AgHg$_{4}$ (Im-3m) | DFT (r2SCAN) | volume of the unit cell: 273.6 Å³ | number of atoms in the cell: 10
half-Heusler LiAlSn | PET-OMAD-S (machine-learned potential) | unit-cell volume: 259.2 Å³ | number of atoms in the cell: 12 | volume per atom: 21.60 Å³